Calculated properties

With DFT-r2SCAN, we obtain for cubic HfRb2F6 (Fm-3m) a volumetric mass density of 4.52 g cm⁻³, a ΔE vs. competing phases of 51 meV per atom and a cohesive energy of the solid of 5.11 eV/atom.